DFT results

InAl<sub>4</sub>N<sub>5</sub> [I-4, #82] by r2SCAN+rVV10, quasi-harmonic to first order → r²SCAN orientation-averaged coefficient of linear thermal expansion at room temperature 3.2 ppm/K, r2SCAN average linear TEC in the range 300–1000 K 5.0 ppm/K, average Grüneisen parameter at room temperature (r2SCAN) 0.79, α<sub>V</sub> B<sub>T</sub> (300 K, r²SCAN) 1.86 MPa/K